First-principles data

When Co2ScO6 (P-31m) (on the lattice of Co2BiO6) is calculated with PBEsol+DMFT, the electronic heat capacity coefficient γ is 74.907 mJ/(mol K²).
We ran PBEsol+DMFT on Ni4Pt4Cu (I4/mmm) (+3% biaxial strain in the (110) plane, other dimensions held) and found that its electronic heat capacity coefficient γ is 90.99 mJ/(mol K²).
When ordered Hf0.5Zr1.5CrMn3 (R3m) is calculated with PBEsol+DMFT, the electronic heat capacity coefficient γ is 36.744 mJ/(mol K²).
We ran PBEsol+DMFT on BaPdSb2 (barium palladium antimonide) (Cmcm) and found that its electronic heat capacity coefficient γ is 2.200 mJ/(mol K²).
We ran PBEsol+DMFT on B2 cobalt monosilicide (CoSi) (+0.8% uniaxial strain along [001]) and found that its electronic heat capacity coefficient γ is 6.888 mJ/(mol K²). When unstrained CoSi (P213) is measured, the Sommerfeld coefficient is 1.3 mJ/(mol K²).
When C15 TaV2 (Fd-3m) (-3% uniaxial strain along [110]) is calculated with PBEsol+DMFT, the electronic heat capacity coefficient γ is 12.330 mJ/(mol K²).
When Ta2Ru (I4/mcm) is calculated with PBEsol+DMFT, the electronic heat capacity coefficient γ is 6.960 mJ/(mol K²).
We ran PBEsol+DMFT on Ru2Sb3 (ruthenium antimonide) (R-3c) and found that its electronic heat capacity coefficient γ is 8.655 mJ/(mol K²).
When Sr3RuO5 (strontium ruthenium oxide) (Immm) is calculated with PBEsol+DMFT, the electronic heat capacity coefficient γ is 50.229 mJ/(mol K²).
We ran PBEsol+DMFT on hexagonal vanadium disilicide (VSi2) and found that its electronic heat capacity coefficient γ is 6.894 mJ/(mol K²). Measurements on it find a Sommerfeld coefficient of 6.06 mJ/(mol K²) (low-temperature specific heat).
When Ti3GaO (titanium gallium oxide) (Cmcm) is calculated with PBEsol+DMFT, the electronic heat capacity coefficient γ is 10.995 mJ/(mol K²).
We ran PBEsol+DMFT on Ti2CSi MAX phase (+1.5% biaxial strain in the (0001) plane) and found that its electronic heat capacity coefficient γ is 5.324 mJ/(mol K²).
When Cr2InB2 (Cmmm) is calculated with PBEsol+DMFT, the electronic heat capacity coefficient γ is 11.875 mJ/(mol K²).
We ran PBEsol+DMFT on hexagonal close-packed titanium (Ti) and found that its electronic heat capacity coefficient γ is 2.621 mJ/(mol K²). In the lab, it shows a Sommerfeld coefficient of 3.4 mJ/(mol K²) (low-temperature calorimetry).
When the Ir-Co-Al compound Ir4CoAl5 (P4/mmm) is calculated with PBEsol+DMFT, the electronic heat capacity coefficient γ is 7.38 mJ/(mol K²).
We ran PBEsol+DMFT on Ba2NiPd3P8 (P-4m2) and found that its electronic heat capacity coefficient γ is 9.24 mJ/(mol K²).
When the (100) surface of Nb-Zn-Ga compound NbZnGa (P4/nmm) (3.7 Å film) is calculated with PBEsol+DMFT, the electronic heat capacity coefficient γ is 7.212 mJ/(mol K²).
When the (100) surface of ZrNiGe (Pnma) (6.5 Å film) is calculated with PBEsol+DMFT, the electronic heat capacity coefficient γ is 3.270 mJ/(mol K²).
When the (100) surface of Sr-Rh-Sn compound SrRh2Sn2 (I4/mmm) (4.4 Å film) is calculated with PBEsol+DMFT, the electronic heat capacity coefficient γ is 10.820 mJ/(mol K²).
When Mg3Y3RhAgCu (P-6) is calculated with PBEsol+DMFT, the electronic heat capacity coefficient γ is 18.279 mJ/(mol K²).
We ran PBEsol+DMFT on GeCu3O4 (Pc) and found that its electronic heat capacity coefficient γ is 24.408 mJ/(mol K²).
When MoAuSe4 (molybdenum gold selenide) (P2/m) is calculated with PBEsol+DMFT, the electronic heat capacity coefficient γ is 9.084 mJ/(mol K²).
When the Co-Ni compound Co3Ni2 (R-3m) is calculated with PBEsol+DMFT, the electronic heat capacity coefficient γ is 61.05 mJ/(mol K²).
When the Co-Ag-Al compound Co4AgAl5 (P4/mmm) is calculated with PBEsol+DMFT, the electronic heat capacity coefficient γ is 16.92 mJ/(mol K²).